orthorhombic LaScO₃ / r2SCAN meta-GGA / volume of the unit cell: 266.4 Å³ / number of formula units Z: 4 / volume per atom: 13.32 Å³
SiGe (space group P63/mmc) / DFT-LDA / volume of the unit cell: 69.49 Å³ / number of formula units Z: 2
Ta7Ni18Pd3 (space group Pmmn) / r2SCAN meta-GGA / volume of the unit cell: 700.0 Å³ / number of formula units Z: 2
TiGeO₄ (space group I4̄m2) / LDA+U / volume of the unit cell (Z = 2): 133.4 Å³
Cd₂Zn₂PbGeO₈ (space group Pmm2) / MACE-MPA-0+D3(BJ) (machine-learned potential) / volume of the unit cell (Z = 1): 180.3 Å³ / volume per atom: 12.88 Å³
face-centered cubic Ir / GGA-PBE / volume of the unit cell: 57.87 Å³ / number of atoms in the cell: 4
YAg₂Ga₂ (space group I4/mmm) / rev-vdW-DF2 / volume of the unit cell: 198.5 Å³ / number of formula units Z: 2
Sr₂Fe₂Al (space group C2) / GGA-PBE / volume of the unit cell: 498.2 Å³ / number of atoms in the cell: 20
ordered Nb₀.₅Ta₀.₅Mo₂ (space group Cmm2) / SevenNet-l3i5 (machine-learned potential) / volume of the unit cell: 199.0 Å³ / number of atoms in the cell: 12
AsP (space group P3m1) / r2SCAN+rVV10 / volume of the unit cell (Z = 1): 46.84 Å³
CrB-type CaSi (space group Cmcm) / optB86b-vdW / volume of the unit cell: 186.6 Å³ / number of atoms in the cell: 8
ScAlO₃ (space group P2₁/m) / GGA-PBEsol / volume of the unit cell: 118.0 Å³ / number of atoms in the cell: 10